DFT results

Boltzmann equation in r2SCAN, with S's mass set to 79 predicts that zincblende CdS (space group F-43m, no. 216) (temperature: 300, grain: 50, mass of: S, mass: 79.0) has a κl,avg (T = 300 K, grain size 50 nm, BTE/r2SCAN, mass of one species altered) of 3.30 W/m-K.